{"compound": "NiZn2MgO4", "space_group": "Cmmm", "method": "r2SCAN", "remark": "another spin order may be lower", "net magnetic moment [μB per formula unit]": 2.0}
{"compound": "RuMoV2", "space_group": "Fm-3m", "method": "r2SCAN+rVV10", "magnetic moment per formula unit [μB]": 0.00}
{"compound": "VAuO4", "space_group": "C2/c", "method": "PBE+U", "total spin moment per formula unit [μB]": 0.00}
{"compound": "TcTiS2Br2", "space_group": "Imm2", "method": "r2SCAN+rVV10", "total magnetic moment per formula unit [μB]": 0.00}
{"compound": "Ru5CoHf6", "space_group": "Immm", "method": "r2SCAN", "magnetic moment [μB per formula unit]": 0.00}
{"compound": "Mn3La5N8", "space_group": "Cmcm", "method": "r2SCAN", "net magnetic moment [μB per formula unit]": 0.00}
{"compound": "CaKCl3F18", "space_group": "P3", "method": "r2SCAN", "magnetic moment [μB per formula unit]": 0.00}
{"compound": "Mg3HfTi2Pt6", "space_group": "Cmmm", "method": "PBEsol", "remark": "another spin order may be lower", "M_tot [μB per formula unit]": 1.12}
{"compound": "AlFeCo2", "space_group": "Fm-3m", "method": "r2SCAN+rVV10", "magnetic moment [μB/formula unit]": 4.99}
{"compound": "MnCrVGe", "space_group": "F-43m", "method": "PBEsol+SOC", "remark": "doubtful", "net moment [μB/formula unit]": 1.94}
{"compound": "Sr2MnO3I", "space_group": "P4/nmm", "method": "r2SCAN+rVV10", "remark": "the magnetic order is undecided", "total magnetic moment [μB per formula unit]": 4.00}
{"compound": "Pd4NiCoSn2", "space_group": "Pmmm", "method": "HSE06", "remark": "another spin order may be lower", "magnetic moment [μB/formula unit]": 1.83}
{"compound": "ZrHfS", "space_group": "P-6m2", "method": "PBEsol", "total spin moment [μB per formula unit]": 0.00}
{"compound": "ZnLiPS4", "space_group": "I-4", "method": "r2SCANh", "magnetic moment [μB per formula unit]": 0.00}
{"compound": "TaOCl2", "space_group": "C2/m", "method": "r2SCAN+rVV10", "total magnetic moment [μB per formula unit]": 0.00}
{"compound": "CoFe3", "space_group": "P4/mmm", "method": "r2SCAN", "magnetic moment [μB per formula unit]": 9.77}